## Tb2GeB2O8 in #60
DFT-r2SCAN results
average on-site harmonic force constant for terbium: 227 N/m
average on-site harmonic force constant for germanium: 617 N/m
average on-site harmonic force constant for boron: 485 N/m
average on-site harmonic force constant for oxygen: 315 N/m

## MgZrPd2Bi2 in #122
DFT-r2SCAN results
average on-site harmonic force constant for magnesium: 51 N/m
average on-site harmonic force constant for zirconium: 141 N/m
average on-site harmonic force constant for palladium: 118 N/m
average on-site harmonic force constant for bismuth: 136 N/m

## GaCrF6 in #148
r2SCAN+U results
average on-site harmonic force constant for gallium: 356 N/m
average on-site harmonic force constant for chromium: 446 N/m
average on-site harmonic force constant for fluorine: 157 N/m

## Ca2Cr2O7 in #2
r2SCAN+U results
average on-site harmonic force constant for calcium: 106 N/m
average on-site harmonic force constant for chromium: 675 N/m
average on-site harmonic force constant for oxygen: 222 N/m

## Zn2MnPd2O8 in #12
DFT-r2SCAN results
average on-site harmonic force constant for zinc: 134 N/m
average on-site harmonic force constant for manganese: 418 N/m
average on-site harmonic force constant for palladium: 610 N/m
average on-site harmonic force constant for oxygen: 232 N/m

## Nd3Si2O8Cl in #62
DFT-r2SCAN results
average on-site harmonic force constant for neodymium: 227 N/m
average on-site harmonic force constant for silicon: 720 N/m
average on-site harmonic force constant for oxygen: 271 N/m
average on-site harmonic force constant for chlorine: 72 N/m

## MnPO3F·2H2O in #2
r2SCAN+U+rVV10 results
average on-site harmonic force constant for manganese: 149 N/m
average on-site harmonic force constant for hydrogen: 271 N/m
average on-site harmonic force constant for phosphorus: 1047 N/m
average on-site harmonic force constant for oxygen: 441 N/m
average on-site harmonic force constant for fluorine: 213 N/m

## BaPdMoO6 in #149
DFT-r2SCAN results
average on-site harmonic force constant for barium: 77 N/m
average on-site harmonic force constant for palladium: 566 N/m
average on-site harmonic force constant for molybdenum: 476 N/m
average on-site harmonic force constant for oxygen: 206 N/m